Calculated properties

crystal  symmetry  case  method  remark  result
LiBaAs  P-6m2  As vacancy  r2SCAN+rVV10 with HSE06 band edges  further charges may be stable  emission linewidth at 300 K for hole capture by the +1 charge state 0.29 eV
Mo3Sc2O12  No. 60  scandium self-interstitial  r2SCAN with HSE06 band edges  further charges may be stable  emission linewidth at 300 K for hole capture by the +2 charge state 0.78 eV
orthorhombic SiSe2  -  substitutional phosphorus on the silicon site  HSE06  -  emission linewidth at 300 K for hole capture by the 0 charge state 0.38 eV
ScEr3K4O8  No. 166  substitutional nitrogen on the oxygen site, site multiplicity 18, Wyckoff letter h, frac. coords 0.16 0.84 0.56  r2SCAN with HSE06 band edges  further charges may be stable  emission bandwidth at 300 K for electron capture by a center of charge 0 0.65 eV